[DFT-r2SCAN] Cu2B2SeS3 (C2) (remark: signs depend on the cell's orientation): second harmonic generation (SHG) coefficient d23 = -8.13 pm/V, second harmonic generation (SHG) coefficient d14 = -7.54 pm/V, second harmonic generation (SHG) coefficient d16 = 4.51 pm/V, second harmonic generation (SHG) coefficient d22 = -4.26 pm/V